Calculated properties

orthorhombic Ga2 O2 Sc1 Y5 (Amm2), +1.5% shear strain between [010] and [100] by HSE06 → calculated band-gap energy 0.00 eV
orthorhombic Ti1 W3 (Ama2) by HSE06 → calculated band-gap energy 0.00 eV
triclinic C6H20N2O9Pt (P-1) by HSE06 → calculated band-gap energy 4.67 eV
InVO4 (Cmcm), on the r2SCAN structure by CAM-B3LYP → calculated band-gap energy 7.85 eV
Ga3AlSe3S (P3m1) by HSE06+D3 → calculated band-gap energy 1.95 eV
triclinic Ba1 Bi1 La1 Ni1 O6 (P1) by r2SCAN+U → calculated band-gap energy 1.22 eV
hexagonal B3 Ir1 (P-6m2), (11-20)-oriented surface, 8.7 Å film by SG4 → calculated band-gap energy 0.00 eV
trigonal O6 Sn1 Te1 Zn1 (P-31c) by HSE06 → calculated band-gap energy 3.33 eV
monoclinic C1 Ge1 Si4 Sn2 (Pm), +2.25% shear strain between [001] and [010] by HSE06 → calculated band-gap energy 0.00 eV
LuNiF6 (C2/m) by r2SCAN+U → calculated band-gap energy 0.70 eV
Ba2CuO3 (Cmcm) by r2SCAN+U → calculated band-gap energy 1.59 eV
perovskite CsCaCl3, on the r2SCAN+rVV10 structure by HISS → calculated band-gap energy 7.51 eV